Simulation summary

formula, symmetry, method, result
AgTi3, "Pm-3n, no. 223", EAM (force field), unit cell volume (Z = 2) 146.8 Å³; volume per atom 18.35 Å³
CdPb3Se4, "Amm2, no. 38", rev-vdW-DF2, volume of the unit cell 442.3 Å³; number of atoms in the cell 16
WN, Fm-3m, DFT (PBE), cell volume (Z = 4) 82.78 Å³
C12H12Br2Cl2CuN2, "P-1, no. 2", PET-OMat-S+D3(BJ) (machine-learned potential), volume of the unit cell (Z = 1) 372.3 Å³; volume per atom 12.01 Å³
Mg6Ni2Ag, P-3m1, HSE12s, cell volume V 156.6 Å³; number of formula units Z 1; volume per atom 17.40 Å³
PbSrSCl2, "P2/m, no. 10", rev-vdW-DF2, unit cell volume 297.1 Å³; number of atoms in the cell 10
AlGaInSb3, "Cm, no. 8", SevenNet-0 (machine-learned potential), cell volume (Z = 2) 386.5 Å³
Mo3O5F, "Pmn2_1, no. 31", DFT (PBE), volume of the conventional unit cell (Z = 2) 205.2 Å³
PaK2S3, "C2/m, no. 12", r²SCAN+rVV10, unit cell volume 667.7 Å³; number of formula units Z 4
ordered ReS0.5Se1.5, "P3m1, no. 156", PBE+D3(BJ), unit cell volume (6 atoms) 110.4 Å³; volume per atom 18.40 Å³
NiCeAs2, "I4/mmm, no. 139", r2SCAN meta-GGA, unit cell volume 309.1 Å³; number of formula units Z 4
SnPb7Se8, "Fm-3m, no. 225", PET-MAD-S 1.6 (machine-learned potential), volume of the unit cell 1877 Å³; number of formula units Z 4
GeBi2Te4, R-3m, GFN1-xTB (tight binding), "cell volume (hexagonal axes, 21 atoms) 590.7 Å³"
Na5BrI4, "I4/mmm, no. 139", PET-MAD-S 1.6 (machine-learned potential), cell volume V 637.5 Å³; number of formula units Z 2
Cd3Mg3Se2Te4, "P3m1, no. 156", PET-MAD-S 1.6 (machine-learned potential), conventional cell volume 383.4 Å³; number of atoms in the cell 12
ZnPdRhY, "F-43m, no. 216", r²SCAN+D3(BJ), unit cell volume (16 atoms) 266.3 Å³
Hg2CdBeTe4, "P-42m, no. 111", DFT (PBEsol), cell volume V 246.5 Å³; number of atoms in the cell 8
Sc2Ni2Sn, P4/mbm, r2SCAN meta-GGA, cell volume V 169.1 Å³; number of formula units Z 2; volume per atom 16.91 Å³
Ag6GdGe4, "Amm2, no. 38", PBE+U, unit cell volume (Z = 2) 430.1 Å³
In2Sn7, P-31m, r2SCAN meta-GGA, cell volume 245.4 Å³; number of formula units Z 1
Ir3Ba2O9, "I23, no. 197", r2SCAN meta-GGA, volume of the unit cell 845.0 Å³; number of formula units Z 4
W7Hf2, "P-3m1, no. 164", optPBE-vdW, unit cell volume 153.6 Å³; number of formula units Z 1
rock-salt PbSe, -, WC, volume of the conventional unit cell (8 atoms) 232.2 Å³; volume per atom 29.03 Å³
Ir2PtAl3, P4/mmm, rev-vdW-DF2, conventional cell volume 83.85 Å³; number of atoms in the cell 6